{"formula": "Ba3InAs3", "sg": "Pnma", "xc": "r²SCAN+rVV10", "formation energy [eV per atom]": -1.23}
{"formula": "GaAl2As3", "sg": "I-4m2", "xc": "PBEsol on HSE06 bands + spin-orbit coupling", "electron mobility at 300 K (mean over directions) [cm²/(V s)]": 396.1, "electron mobility at 300 K (in the basal plane) [cm²/(V s)]": 400.0, "electron mobility at 300 K (along c) [cm²/(V s)]": 388.3, "hole mobility at 300 K (mean over directions) [cm²/(V s)]": 244.8, "hole mobility at 300 K (in the basal plane) [cm²/(V s)]": 244.8, "hole mobility at 300 K (along c) [cm²/(V s)]": 244.8}
{"formula": "2H-SnS2", "case": "S vacancy", "xc": "r²SCAN+rVV10 with HSE06 band edges", "remark": "further charges may be stable", "transition level above valence band (+2/0) [eV]": 1.53, "transition level below conduction band (+2/0) [eV]": 0.79}
{"formula": "Cd3ZnS4", "sg": "P-43m", "case": "N on S's site", "xc": "r²SCAN with HSE06 band edges", "transition level above valence band (+3/+2) [eV]": 0.18, "transition level below conduction band (+3/+2) [eV]": 2.15, "transition level above valence band (0/-1) [eV]": 0.67, "transition level below conduction band (0/-1) [eV]": 1.66}
{"formula": "Mn3As2", "sg": "C2/m", "xc": "DFT-r2SCAN", "nearest neighbours (Mn–As) [Å]": 2.50}
{"formula": "HfPtNiZn", "sg": "F-43m", "case": "Ti substituting for Hf, 25% Ti", "xc": "DFT-r2SCAN", "density of states within about 0.4 eV of the Fermi level [states/eV per atom]": 0.585}
{"formula": "ZnPdCuSn", "sg": "I-4m2", "xc": "MACE-MPA-0 (machine-learned potential)", "elastic constant C44 [GPa]": 23.68, "Poisson's ratio (Hill average)": 0.399, "longitudinal speed of sound in a polycrystal [km/s]": 3.796, "transverse speed of sound in a polycrystal [km/s]": 1.559, "elastic Debye temperature [K]": 209.4}
{"formula": "NaBa3Eu3Si6O20", "sg": "Ama2", "xc": "r²SCAN shifted to the HSE06 gap", "refractive index at 589 nm (along a)": 1.66, "refractive index at 589 nm (along b)": 1.66, "refractive index at 589 nm (along c)": 1.67}
{"formula": "SrCaMgSbP(010) surface", "sg": "Cmc21", "case": "outermost layer Sr, subsurface P, from the bulk band edges", "xc": "DFT-HSE06", "surface ionization energy [eV]": 2.66}
{"formula": "Ag8SiS6", "sg": "Pna21", "xc": "DFT-r2SCAN", "energy above hull [meV/atom]": 0.0, "cohesive energy [eV/atom]": 3.32, "density [g/cm³]": 6.05, "experiment": "density = 6.124 g/cm³ (orthorhombic, X-ray density)"}
{"formula": "HgSnS", "sg": "P3m1", "xc": "r²SCAN+rVV10 and r²SCAN", "electron Frohlich coupling": 0.274, "electron polaron binding [meV]": 8.1, "electron polaron mass [m_e]": 0.27, "hole Frohlich coupling": 0.529, "hole polaron binding [meV]": 16}
{"formula": "MgPd2Zn", "sg": "Cmmm", "xc": "DFT-PBEsol", "lowest optical phonon at the zone centre (negative if imaginary) [cm⁻¹]": 73.15, "electron-phonon coupling constant λ": 0.163, "electrons' mean free path at 300 K [nm]": 30.45}
{"formula": "CsCl-type InP", "xc": "GW (G₀W₀@PBEsol)", "remark": "doubtful: the k-mesh, or the interpolation on it, may be too coarse", "density of states within about 0.2 eV of the Fermi level [states/eV per atom]": 0.628}
{"formula": "Rb2BaInSb2", "sg": "Pmc21", "xc": "r²SCAN+rVV10", "resistivity times mean free path along worst axis [×10⁻¹⁶ Ω m²]": 692}
{"formula": "FrGdGeS4", "sg": "P212121", "xc": "r²SCAN+rVV10", "electrons per atom (filled shells, S 3p)": 4.7, "band centre from the valence band top (filled shells, S 3p) [eV]": -1.68}
{"formula": "trirutile-type Bi2MgO6", "xc": "HSE06 + spin-orbit coupling", "undoped Seebeck coefficient (a, 600 K) [μV/K]": -721, "undoped Seebeck coefficient (a, 900 K) [μV/K]": -511, "undoped Seebeck coefficient (c, 600 K) [μV/K]": -806, "undoped Seebeck coefficient (c, 900 K) [μV/K]": -560}